{"formula": "Ba2ScSbO6", "sg": "Fm-3m", "case": "(100) surface", "xc": "r2SCAN", "surface energy [J/m²]": 1.2}
{"formula": "Ti5Si4", "sg": "P41212, No. 92", "case": "(210) facet", "xc": "r2SCAN", "surface energy [J/m²]": 2.1}
{"formula": "Nb5Mo", "sg": "P4/mmm, No. 123", "case": "(110) facet, 9.2 Å film", "xc": "LDA", "remark": "doubtful: it includes the strain energy of another functional's geometry", "surface energy [J/m²]": 2.5}
{"formula": "MgZrN2", "sg": "I41/amd, No. 141", "case": "(100) facet", "xc": "r2SCAN", "surface energy [J/m²]": 1.3}